Computed values

r2SCAN+rVV10 predicts that monoclinic NaSrInAs₂ in C2/m has a formation energy of -0.81 eV per atom.
r2SCAN gives a (101) slab of tetragonal Bi₂O₂Se (bismuth oxyselenide) in I4/mmm a surface ionization energy of 4.67 eV. When Bi2O2Se (I4/mmm) is measured, the surface ionisation energy is 5.1 eV (n-type, valence band level).
r2SCAN predicts that Na3MoO4Cl in P4/nmm has an isochoric specific heat at 298 K of 0.698 J/(g K).
r2SCAN+rVV10 shifted to the HSE06 gap gives rhombohedral Cs₃Tb₃NpS₈ in R3̄m a refractive index at 589 nm (across c) of 2.16 and a refractive index at 589 nm (along c) of 2.05.
r2SCAN gives orthorhombic HfTiIr₂ in Imma a mean distance from Hf to its 14 nearest neighbours of 2.963 Å.
r2SCAN+rVV10 gives monoclinic ZnGaAlTe₂Se₂ in C2 a hole mass (along a) of 0.17 m_e, a hole mass (along b) of 1.1 m_e and a hole mass (normal to the ab plane) of 16 m_e.
r2SCAN gives orthorhombic Lu(CO₃)(OH) in P2₁2₁2₁ a distance to the next valence band of 0.00 eV.
DD-r2SCANH with spin-orbit coupling gives tetragonal thallium indium telluride in I4/mcm a computed band gap of 0.98 eV. Measurements on it find a band gap of 0.86 eV (indirect).
r2SCAN predicts that orthorhombic LaNiAg in Cmcm has a nearest neighbours (Ni–Ni) of 2.42 Å, a nearest neighbours (Ni–Ag) of 2.87 Å and a nearest neighbours (La–Ni) of 2.92 Å.
r2SCAN+U+rVV10 gives monoclinic CoMnBr₄ in C2/m a mean Bader basin volume (Co) of 11.6 Å³, a mean Bader basin volume (Mn) of 12.0 Å³ and a mean Bader basin volume (Br) of 32.8 Å³.
AM05 gives trigonal SrBiPO₆ in P312 (using the BaBiPO₆ cell parameters) a mean electronic relative permittivity of 4.207 and a long-wavelength refractive index (mean over directions) of 2.051.
r2SCAN+rVV10 gives monoclinic In₂Zr₃Te₆ in C2/m a field gradient Vzz (In) of -2.38 ×10²¹ V/m², a field gradient's asymmetry (In) of 0.08, a quadrupole coupling size (In) of 44.4 MHz and a highest NQR line (In) of 7.40 MHz.